Within PBEsol, the (100) surface of ZrS2 (P21/m) (9.6 Å film) is found to have a surface electron affinity of 4.99 eV.

Within r²SCAN shifted to the HSE06 gap, Sr4BiPt4O11 (P-1) is found to have a computed absorption onset energy minus bandgap of 0.06 eV, an energy at which direct absorption first reaches 10 per micrometre of 1.49 eV, an absorption coefficient at 589 nm from direct transitions of 5.0 per μm and a η$_{max}$ of an ideal 0.5 μm thick solar cell (direct transitions only) of 24.5 %.

Within r²SCAN+rVV10, SnCsTeSe$_{2}$ (P$\bar{1}$) is found to have a volumetric mass density of 4.96 g/cm3, an energy above the convex hull of competing phases of 32 meV/atom and a cohesion energy of 3.17 eV atom⁻¹.

HfTlS$_{2}$Cl (P2$_{1}$/m) (uniaxially strained by -3% along [010]) was studied in r²SCAN, where its lattice parameter a equals 8.499 Å, its lattice parameter b equals 3.588 Å, its c lattice constant equals 8.914 Å, its volumetric mass density equals 6.108 g/cm3, its nearest-neighbor distance averaged over all atoms equals 2.625 Å and its minimum distance from S to its nearest neighbors equals 2.490 Å.

Bi$_{2}$CoO$_{7}$S (Pbcm) was studied in r²SCAN+U+rVV10, where its Co spin moment magnitude (with SOC) equals 2.57 μ_B.

AlAuAg$_{14}$ (Amm2) was studied in r²SCAN, where its Ag 4d electron count per atom (filled states) equals 9.9, its centroid of the occupied Ag 4d PDOS (E$_{F}$ = 0) equals -4.85 eV, its Au 5d electron count per atom (filled states) equals 9.8, its centroid of the occupied Au 5d PDOS (E$_{F}$ = 0) equals -4.73 eV, its Al 3p electron count per atom (filled states) equals 2.7 and its centroid of the occupied Al 3p PDOS (E$_{F}$ = 0) equals -3.52 eV.

EuSrCs$_{2}$Sb$_{2}$ (P$\bar{4}$m2) was studied in r²SCAN+rVV10, where its computed band gap E$_{g}$ equals 0.69 eV.

LiTl2CuTe2 (Ibam) was studied in r²SCAN+rVV10, where its V$_{zz}$(Li) equals 0.044 ×10²¹ V/m², its asymmetry parameter of the electric field gradient at Li equals 0.14, its magnitude of the Li quadrupole coupling constant equals 0.042 MHz, its maximum lithium nuclear quadrupole resonance (NQR) frequency equals 0.021 MHz, its V$_{zz}$(Tl) equals 3.61 ×10²¹ V/m² and its asymmetry parameter of the electric field gradient at Tl equals 0.72.

A P dopant on a Si site (P$_{Si}$) in Ca$_{2}$GeSiN$_{4}$ (I$\bar{4}$) was studied in DD-RSH-CAM, where its (+/−) CTL above the VBM equals 4.30 eV, its (+/−) CTL below the CBM equals 1.26 eV, its (−/2−) CTL above the VBM equals 5.25 eV, its (−/2−) CTL below the CBM equals 0.30 eV, its (2−/3−) CTL above the VBM equals 5.42 eV and its (2−/3−) CTL below the CBM equals 0.14 eV.

WNb$_{2}$O$_{8}$ (Cm) was studied in r²SCAN (remark: doubtful: it includes the strain energy of another functional's geometry), where its formation energy per atom equals -2.67 eV atom⁻¹.

Within r²SCAN, Zn$_{2}$ScSi$_{2}$ (C2/m) is found to have a λ at the reflectance dip of 460 nm and a dip reflectivity R$_{dip}$ of 50 %.

Within DD-RSH-CAM, an interstitial H atom (H$_{i}$) in MgCa$_{2}$As$_{2}$ (Cmc2$_{1}$) is found to have a (+/−) CTL above the VBM of 1.07 eV and a (+/−) CTL below the CBM of 1.02 eV.

Within r²SCAN+U, CaVC$_{2}$O$_{6}$ (R$\bar{3}$) (at 600 kelvin) is found to have a lattice thermal conductivity along the a axis of 3.8 W m⁻¹ K⁻¹, a b-direction phonon thermal conductivity k$_{ph}$ of 3.8 W m⁻¹ K⁻¹ and a phonon thermal conductivity parallel to c of 3.1 W m⁻¹ K⁻¹.

PdNiP (P4/nmm) was studied in PBEsol, where its density of states N(E) averaged over approximately E$_{F}$ ± 0.2 eV equals 0.654 states/eV per atom.

Within r²SCAN+rVV10, a film of rhombohedral Ba$_{3}$As$_{2}$O$_{8}$ (0001) on hexagonal MoS$_{2}$ (0001) is found to have a work of separation of 0.34 J m⁻², a shortest distance across the interface of 3.47 Å and an interface dipole of -0.42 eV.

V10Si6P (P-31m) was studied in r²SCAN (remark: metallic, and in good metals electrons carry most of the heat), where its Pugh's ratio B/G equals 1.49, its longitudinal wave speed c$_{L}$ equals 8.38 km s⁻¹, its v$_{t}$ equals 4.99 km s⁻¹, its average speed of sound equals 5.52 km s⁻¹, its Debye temperature θ$_{D}$ equals 701 K and its minimum phonon thermal conductivity equals 1.9 W m⁻¹ K⁻¹.